Computed values

Ca$_{2}$MnF$_{6}$ [#164] / harmonic phonons (r2SCAN+U, with PBEsol+U's Born charges) / phonon heat capacity at 298 K in the harmonic approximation (r2SCAN+U): 196.2 J/(mol K)